K2SmMoO4(PO4) (space group Ibca); r2SCAN; S_vib at 50 K: 36 J/(mol K); S_vib at 100 K: 105 J/(mol K); S_vib at 200 K: 221 J/(mol K); S_vib at 298 K: 309 J/(mol K); S_vib at 600 K: 498 J/(mol K); S_vib at 1000 K: 653 J/(mol K)
Gd3MoO7 (space group P2_12_12_1, #19); r²SCAN+U; heat capacity at 50 K and constant volume: 42 J/(mol K); heat capacity at 100 K and constant volume: 102 J/(mol K); heat capacity at 200 K and constant volume: 182 J/(mol K); heat capacity at 298 K and constant volume: 220 J/(mol K); heat capacity at 600 K and constant volume: 257 J/(mol K); heat capacity at 1000 K and constant volume: 268 J/(mol K)
AgCu2SiF8 (space group P-1, #2); r2SCAN; S_vib at 50 K: 44 J/(mol K); S_vib at 100 K: 112 J/(mol K); S_vib at 200 K: 228 J/(mol K); S_vib at 298 K: 319 J/(mol K); S_vib at 600 K: 505 J/(mol K); S_vib at 1000 K: 653 J/(mol K)
Ca3Rh9Sn3Si2 (space group P-62m); r2SCAN; energy above the ground-state hull: 0.0 meV/atom; cohesive energy: 5.11 eV per atom; total density of states (TDOS) at E_F: 0.36 per eV per atom; band-structure Sommerfeld coefficient γ_band: 14.4 mJ/(mol K²); theoretical density: 8.44 g cm⁻³; ΔE_f with SOC: -0.731 eV per atom
TiNbSe2 (space group P6_3/mmc, #194), double counting: fixed, bands: pbesol, kelvin: 600; PBEsol+DMFT at 600 K with a fixed double counting; relative DMFT spectral weight of the magnetic ions at the poorer gap edge (taken as 0 for no gap or a gap set by a wide band): 0.00 %; electronic heat capacity coefficient by DMFT: 7.2 mJ/(mol K²)
MnN (space group Pmmn); r2SCAN; energy above the ground-state hull: 174 meV/atom; cohesive energy: 4.42 eV per atom; total density of states (TDOS) at E_F: 0.35 per eV per atom; band-structure Sommerfeld coefficient γ_band: 1.66 mJ/(mol K²); theoretical density: 4.91 g cm⁻³
NaFe3(SO4)2(OH)6 (space group C2, #5); r²SCAN+U; heat capacity at 50 K and constant volume: 65 J/(mol K); heat capacity at 100 K and constant volume: 159 J/(mol K); heat capacity at 200 K and constant volume: 296 J/(mol K); heat capacity at 298 K and constant volume: 387 J/(mol K); heat capacity at 600 K and constant volume: 517 J/(mol K); heat capacity at 1000 K and constant volume: 572 J/(mol K)
CoB (space group Cmcm); PBEsol+DMFT; γ_el: 1.926 mJ/(mol K²); vs experiment: CoB (Pnma): Sommerfeld coefficient = 0.66 mJ/(mol K²)
ScPtP (space group P-62m); r2SCAN; energy above the ground-state hull: 21 meV/atom; cohesive energy: 5.70 eV per atom; total density of states (TDOS) at E_F: 0.13 per eV per atom; band-structure Sommerfeld coefficient γ_band: 0.93 mJ/(mol K²); theoretical density: 9.44 g cm⁻³; ΔE_f with SOC: -1.315 eV per atom
ZrWFe2 (space group P4/mmm, #123); PBEsol+DMFT; γ_el: 36.372 mJ/(mol K²)
LiMnF4 (space group P2_1/c, #14); r²SCAN+U; S_vib at 50 K: 6.6 J/(mol K); S_vib at 100 K: 30.6 J/(mol K); S_vib at 200 K: 85.2 J/(mol K); S_vib at 298 K: 130.2 J/(mol K); S_vib at 600 K: 224.4 J/(mol K); S_vib at 1000 K: 298.2 J/(mol K)
TlUTiTe5 (space group Pmma, #51); r²SCAN+rVV10; energy above the ground-state hull: 34 meV/atom; cohesive energy: 3.97 eV per atom; total density of states (TDOS) at E_F: 0.28 per eV per atom; band-structure Sommerfeld coefficient γ_band: 5.28 mJ/(mol K²); theoretical density: 7.39 g cm⁻³; ΔE_f with SOC: -0.726 eV per atom
SrAgRu2O8 (space group C2/m); r2SCAN; energy above the ground-state hull: 103 meV/atom; cohesive energy: 4.51 eV per atom; total density of states (TDOS) at E_F: 0.45 per eV per atom; band-structure Sommerfeld coefficient γ_band: 12.8 mJ/(mol K²); theoretical density: 4.42 g cm⁻³
K3MgIr2O9 (space group P6_3/mmc, #194); r2SCAN; energy above the ground-state hull: 0.0 meV/atom; cohesive energy: 4.37 eV per atom; total density of states (TDOS) at E_F: 0.19 per eV per atom; band-structure Sommerfeld coefficient γ_band: 6.8 mJ/(mol K²); theoretical density: 5.59 g cm⁻³; ΔE_f with SOC: -1.441 eV per atom
Cd3BeS4 (space group P-43m, #215); r2SCAN; S_vib at 50 K: 36.8 J/(mol K); S_vib at 100 K: 89.6 J/(mol K); S_vib at 200 K: 180.8 J/(mol K); S_vib at 298 K: 248.0 J/(mol K); S_vib at 600 K: 378.4 J/(mol K); S_vib at 1000 K: 478.4 J/(mol K)
YPdGa2Al (space group I-4m2, #119); r2SCAN; energy above the ground-state hull: 77 meV/atom; cohesive energy: 4.26 eV per atom; total density of states (TDOS) at E_F: 0.41 per eV per atom; band-structure Sommerfeld coefficient γ_band: 4.80 mJ/(mol K²); theoretical density: 6.63 g cm⁻³
Ti2NiPd5 (space group I4/mmm, #139); PBEsol+DMFT; γ_el: 7.760 mJ/(mol K²)
SrYbPBr (space group R3m, #160); r²SCAN+rVV10; energy above the ground-state hull: 39 meV/atom; cohesive energy: 4.09 eV per atom; total density of states (TDOS) at E_F: 0.53 per eV per atom; band-structure Sommerfeld coefficient γ_band: 5.00 mJ/(mol K²); theoretical density: 5.55 g cm⁻³; ΔE_f with SOC: -1.774 eV per atom
Sr5PbP2 (space group I4/mcm, #140); r²SCAN+rVV10; energy above the ground-state hull: 0.0 meV/atom; cohesive energy: 3.56 eV per atom; total density of states (TDOS) at E_F: 0.04 per eV per atom; band-structure Sommerfeld coefficient γ_band: 0.72 mJ/(mol K²); theoretical density: 4.48 g cm⁻³; ΔE_f with SOC: -1.081 eV per atom
rubidium metavanadate (RbVO3) (space group Pbcm, #57); r2SCAN; S_vib at 50 K: 21.5 J/(mol K); S_vib at 100 K: 52.5 J/(mol K); S_vib at 200 K: 101.0 J/(mol K); S_vib at 298 K: 136.5 J/(mol K); S_vib at 600 K: 210.5 J/(mol K); S_vib at 1000 K: 271.0 J/(mol K)
Ba2IrRhSb2F2 (space group P-4m2); PBEsol+DMFT; γ_el: 11.200 mJ/(mol K²)
Sr2PdCu6Si (space group R-3m, #166); r2SCAN; energy above the ground-state hull: 94 meV/atom; cohesive energy: 3.75 eV per atom; total density of states (TDOS) at E_F: 0.36 per eV per atom; band-structure Sommerfeld coefficient γ_band: 8.4 mJ/(mol K²); theoretical density: 6.18 g cm⁻³
TiV2Sb (space group P4_2/mmc, #131); PBEsol+DMFT; γ_el: 19.864 mJ/(mol K²)
Fe5NiPt2 (space group Pbam, #55); r2SCAN; energy above the ground-state hull: 25 meV/atom; cohesive energy: 5.12 eV per atom; total density of states (TDOS) at E_F: 0.76 per eV per atom; band-structure Sommerfeld coefficient γ_band: 14.24 mJ/(mol K²); theoretical density: 11.75 g cm⁻³; ΔE_f with SOC: -0.198 eV per atom
Ti6NS2 (space group C2/m, #12); r2SCAN; energy above the ground-state hull: 37 meV/atom; cohesive energy: 5.57 eV per atom; total density of states (TDOS) at E_F: 0.63 per eV per atom; band-structure Sommerfeld coefficient γ_band: 13.41 mJ/(mol K²); theoretical density: 4.97 g cm⁻³
SmCoSi (space group P4/nmm, #129); PBEsol+DMFT; γ_el: 7.593 mJ/(mol K²)
LaRu2GeSi (space group I4mm, #107); r2SCAN; energy above the ground-state hull: 0.0 meV/atom; cohesive energy: 5.86 eV per atom; total density of states (TDOS) at E_F: 0.38 per eV per atom; band-structure Sommerfeld coefficient γ_band: 4.50 mJ/(mol K²); theoretical density: 8.01 g cm⁻³
Ba6Bi2AsS (space group P21/c); r²SCAN+rVV10; energy above the ground-state hull: 74 meV/atom; cohesive energy: 3.85 eV per atom; total density of states (TDOS) at E_F: 0.38 per eV per atom; band-structure Sommerfeld coefficient γ_band: 8.9 mJ/(mol K²); theoretical density: 5.25 g cm⁻³; ΔE_f with SOC: -1.382 eV per atom
Hf5AlRh4 (space group P4/mmm, #123), at 6 GPa; PBEsol+DMFT; γ_el: 18.45 mJ/(mol K²)
MnPd12Au3 (space group P4/mmm, #123); r2SCAN; energy above the ground-state hull: 1 meV/atom; cohesive energy: 4.06 eV per atom; total density of states (TDOS) at E_F: 0.92 per eV per atom; band-structure Sommerfeld coefficient γ_band: 34.6 mJ/(mol K²); theoretical density: 12.97 g cm⁻³; ΔE_f with SOC: -0.145 eV per atom
La2TiNbGe2 (space group P-4m2, #115), +2% biaxial strain in the (001) plane; PBEsol+DMFT; γ_el: 21.312 mJ/(mol K²)
Y4Bi2AsSe (space group P2/m, #10); r²SCAN+rVV10; energy above the ground-state hull: 42 meV/atom; cohesive energy: 5.06 eV per atom; total density of states (TDOS) at E_F: 0.26 per eV per atom; band-structure Sommerfeld coefficient γ_band: 4.80 mJ/(mol K²); theoretical density: 7.01 g cm⁻³; ΔE_f with SOC: -1.523 eV per atom